Calculations on Zr<sub>4</sub>Si<sub>4</sub>SeS<sub>3</sub> [I4mm] with SCAN+rVV10 yield a unit cell volume of 416.4 Å³, a number of formula units Z of 2 and a volume per atom of 17.35 Å³.